| crystal | symmetry | system | functional | remark | substitution energy E_sub [eV] |
|---|---|---|---|---|---|
| Ta3Si | P1 | Nb substituting for Ta (4-fold site), 1 in 24 | r2SCAN+D3(BJ)-ATM | doubtful: it includes the strain energy of another functional's geometry | -0.03 |
| InGa2P3 | Pmn21 | Ge substituting for P (next to 1 Ga and 3 In), 1 in 12 | OFR2 | - | 1.47 |
| FeIn2Se4 | I-4, no. 82 | point defect Bi(Fe), 1 in every 5 substituted | AM05 | doubtful: it includes the strain energy of another functional's geometry | -0.08 |
| CdIn2SnO6 | R3, no. 146 | point defect Si(In) (site 1 of 2), 1 in every 6 substituted | r2SCAN | - | -0.62 |